Be2AmSi2O7 (Pmn21) / r2SCAN shifted to the HSE06 gap / static refractive index n(0) 1.77 / ε_inf 3.12 / index of refraction n for 589 nm light 1.80 / optical birefringence (λ → ∞) 0.016 / birefringence Δn at 589 nm 0.019 / direct absorption edge (α = 1 μm⁻¹) 4.11 eV
MgPt2In intermetallic (Pmm2) / DFT-r2SCAN / unscreened Drude ħω_p 7.18 eV / smallest principal value of unscreened ħω_p 5.98 eV / lowest plasmon frequency 15.00 eV / localised surface plasmon Q factor (−ε1/ε2) for 633 nm light 0.63 / percentage of solar radiation absorbed by an opaque slab 32 % / visible light transmittance of a 10 nm film 35 %
antifluorite lithium sulphide, neutral Li vacancy (VLi), S-rich case, periodic cell with 48 atoms / DFT (LDA) (remark: doubtful: it includes the strain energy of another functional's geometry) / E_form 1.33 eV
CoAl/H-terminated diamond(110) metal-semiconductor junction / r2SCAN with HSE06 band edges (remark: this method failed its lab check) / barrier height ΦBn 4.91 eV / barrier height ΦBp 0.38 eV
K3AuI2 (I4/mmm) / DFT-PBEsol / shear modulus (VRH average) 5.85 GPa / VRH Young's modulus 15.13 GPa / C11 19.87 GPa / C12 13.61 GPa / C13 3.23 GPa
holmium aluminum carbide Ho3AlC (Pm-3m), hole transport / r2SCAN+SOC (remark: The undoped crystal's own electrons and holes change the coefficient by 10 μV/K or more up to 10²⁰ per cm³ at 300 K, up to 10²¹ at 600 K and up to 10²¹ at 900 K, and the second set's often at heavier doping and lower temperature too. Those values, of which some even have their sign reversed, hang on the overlap, and on giving electrons and holes the same relaxation time. r2SCAN can close a real gap. In the DFT code and without spin-orbit coupling, HSE06 gives these bands no gap) / Seebeck coefficient S at T = 900 K and doping concentration 1e+18 cm⁻³ -24 uV/K / Seebeck coefficient S at T = 900 K and doping concentration 1e+19 cm⁻³ -23 uV/K / Seebeck coefficient S at T = 900 K and doping concentration 1e+20 cm⁻³ -10 uV/K / Seebeck coefficient S at T = 900 K and doping concentration 1e+21 cm⁻³ 84 uV/K
rubidium gold selenide RbAuSe (Cmcm) / r2SCAN+rVV10 / formation energy relative to the convex hull 0.0 meV per atom / cohesive energy 3.26 eV/atom / ρ 6.40 g/cc / formation energy E_f calculated with spin–orbit coupling (SOC) -0.800 eV/atom
CrMo2Co6Zn3 intermetallic (Cmmm) / BLYP / D(E) averaged from about 0.4 eV below to about 0.4 eV above EF 0.916 states/eV per atom